Computed values

amorphous Zr0.37La0.36Hf0.27Ox was studied in r²SCAN+rVV10 (remark: a learned potential made the glass), where its harmonic specific heat at 100 K equals 0.154 J g⁻¹ K⁻¹, its harmonic specific heat at 150 K equals 0.226 J g⁻¹ K⁻¹, its harmonic specific heat at 200 K equals 0.280 J g⁻¹ K⁻¹, its harmonic specific heat at 250 K equals 0.319 J g⁻¹ K⁻¹, its harmonic specific heat at 300 K equals 0.346 J g⁻¹ K⁻¹ and its harmonic specific heat at 400 K equals 0.379 J g⁻¹ K⁻¹.

amorphous Hf50Sc50 oxide was studied in r²SCAN+rVV10 (remark: a learned potential made the glass), where its harmonic specific heat at 500 K equals 0.439 J g⁻¹ K⁻¹ and its harmonic specific heat at 600 K equals 0.454 J g⁻¹ K⁻¹.

amorphous As39Ge8Te53 was studied in r²SCAN+rVV10 (remark: a learned potential made the glass), where its harmonic specific heat at 500 K equals 0.240 J g⁻¹ K⁻¹ and its harmonic specific heat at 600 K equals 0.241 J g⁻¹ K⁻¹.

amorphous Si73Ge27 oxide was studied in r²SCAN+rVV10 (remark: a learned potential made the glass; the cells have voids), where its harmonic specific heat at 100 K equals 0.242 J g⁻¹ K⁻¹, its harmonic specific heat at 150 K equals 0.371 J g⁻¹ K⁻¹, its harmonic specific heat at 200 K equals 0.478 J g⁻¹ K⁻¹, its harmonic specific heat at 250 K equals 0.566 J g⁻¹ K⁻¹, its harmonic specific heat at 300 K equals 0.641 J g⁻¹ K⁻¹ and its harmonic specific heat at 400 K equals 0.752 J g⁻¹ K⁻¹.

amorphous Ti0.46Nb0.32Ta0.22Ox was studied in r²SCAN+rVV10 (remark: a learned potential made the glass), where its harmonic specific heat at 500 K equals 0.559 J g⁻¹ K⁻¹ and its harmonic specific heat at 600 K equals 0.581 J g⁻¹ K⁻¹.

amorphous Ni69La25P6 was studied in r²SCAN (remark: a learned potential made the glass), where its harmonic specific heat at 500 K equals 0.317 J g⁻¹ K⁻¹ and its harmonic specific heat at 600 K equals 0.319 J g⁻¹ K⁻¹.

Within r²SCAN+rVV10, amorphous Se0.55As0.33Ga0.12 (remark: a learned potential made the glass) is found to have a harmonic specific heat at 100 K of 0.225 J g⁻¹ K⁻¹, a harmonic specific heat at 150 K of 0.269 J g⁻¹ K⁻¹, a harmonic specific heat at 200 K of 0.291 J g⁻¹ K⁻¹, a harmonic specific heat at 250 K of 0.303 J g⁻¹ K⁻¹, a harmonic specific heat at 300 K of 0.309 J g⁻¹ K⁻¹ and a harmonic specific heat at 400 K of 0.316 J g⁻¹ K⁻¹.